Formula & Symmetry & Theory & Result \\
\hline
La$_4$SnAs$_2$Se & P2/m & r²SCAN+rVV10 & Se 4p PDOS at E$_F$ (states/eV/Se atom) 0.014 \\
YSc$_5$Zn$_6$ & Immm & r2SCAN meta-GGA & Y 4d PDOS at E$_F$ (states/eV/Y atom) 1.25; Sc 3d PDOS at E$_F$ (states/eV/Sc atom) 1.22; Zn 3d PDOS at E$_F$ (states/eV/Zn atom) 0.020 \\